Simulation summary

MnCoRuSb (space group F-43m) by r2SCAN meta-GGA -> bulk elastic modulus 187 GPa
ZrPtIn2 (space group Cmcm) by r2SCAN meta-GGA -> 4d-projected electron count per Zr site in the occupied bands 3.0, occupied Zr 4d band center relative to the Fermi level -2.23 eV, 5d-projected electron count per Pt site in the occupied bands 8.9, occupied Pt 5d band center relative to the Fermi level -4.05 eV, 5s-projected electron count per In site in the occupied bands 1.0, occupied In 5s band center relative to the Fermi level -6.78 eV